With GGA-PBEsol, we obtain for Se1 Zn1 (No. 186) (keeping the ZnS lattice) a lowest ω_opt(Γ) (< 0 if imaginary) of 21.58 1/cm.

Calculations on Ba1 H1 Zn1 (No. 63) with r2SCAN+rVV10 yield a density of 4.47 g/cc, a cohesive energy per atom of 2.42 eV/atom and a total density of states (TDOS) at E_F of 0.46 per eV per atom.

Calculations on AlB2-type VB2 (No. 191) with LDA yield an electronic DOS in a window of about ±0.4 eV centered on the Fermi energy of 0.366 states/eV per atom.

Calculations on thenardite-type Cd2SiO4 with r2SCAN+rVV10 yield a density of 6.08 g/cc, an energy above the convex hull of competing phases of -16 meV atom⁻¹ and a cohesive energy per atom of 4.81 eV/atom.

Calculations on Ag1 Al2 Cl7 (No. 9) with HSE06 yield a calculated E_g of 5.46 eV.

Calculations on Ge2 O4 Sr3 Te3 (No. 160) with HSE06 yield a calculated direct gap E_g^dir of 2.31 eV.

With PBE0@PBE, we obtain for a 2D sheet of 1T-HfS2 (No. 164) (5 ML) a surface ionisation energy of 7.12 eV.

With GGA-PBE, we obtain for As2 K2 Sb1 (No. 12) a total magnetic moment per atom of 0.00 μ_B/atom.